{"formula": "V₃GdO₉", "sg": "C2/c", "xc": "r²SCAN+rVV10", "theoretical density [g cm⁻³]": 3.19, "E_compound − E_competing phases [meV/atom]": 77, "cohesion energy [eV per atom]": 6.23}